1. trigonal Ti4Al2CN (P-3m1, no. 164): DFT-LDA (remark: doubtful: it includes the strain energy of another functional's geometry) formation energy from the elements -1.1 eV atom⁻¹